First-principles data

r2SCAN+rVV10 run on NaErCl4 [P2/c], (010) surface, ending in 2 Cl over Na finished: vertical relaxation of surface chlorine (negative towards the centre of the slab) = 0.03 Å
r2SCAN run on MoSn2 [P6222], (0001) surface, ending in half a plane of Sn over Sn finished: vertical relaxation of surface tin (negative towards the centre of the slab) = 0.00 Å
r2SCAN run on wurtzstannite Cu2ZnSnS4(010) surface, terminated by 2 S over 2 Cu finished: vertical relaxation of surface sulfur (negative towards the centre of the slab) = 0.06 Å
r2SCAN run on monoclinic SrAl2O4(100) surface [P2_1], terminated by O over 2 O finished: vertical relaxation of surface oxygen (negative towards the centre of the slab) = -0.33 Å
r2SCAN run on monoclinic Ca2O(SO4) [C2/m], (20-1) slab, terminated by 2 O over S finished: vertical relaxation of surface oxygen (negative towards the centre of the slab) = -0.13 Å
r2SCAN run on rhombohedral CrTi3S6(11-26) surface [R-3], terminated by 3 S over CrTi3 finished: vertical relaxation of surface sulfur (negative towards the centre of the slab) = 0.00 Å